r2SCAN run on Hf6Ga2As (P-62m) finished: theoretical band gap with spin-orbit coupling = 0.00 eV
HSE06 run on Sr3LaFe2Ta2O12 (P1, #1) finished: theoretical band gap with spin-orbit coupling = 1.02 eV
r2SCAN run on Ca2RhIr3Sb4 (P-4m2) finished: theoretical band gap with spin-orbit coupling = 0.00 eV
r2SCAN run on MgHfPdIn (F-43m, #216) finished: theoretical band gap with spin-orbit coupling = 0.00 eV
r2SCAN run on Ca3Cu2Sn4 (C2/m, #12) finished: theoretical band gap with spin-orbit coupling = 0.00 eV
r2SCAN run on Ba8PdAg2Au (P2/m, #10) finished: theoretical band gap with spin-orbit coupling = 0.00 eV
HSE06 run on BaMo0.1W0.9O4 (I41/a), random alloy finished: theoretical band gap with spin-orbit coupling = 5.79 eV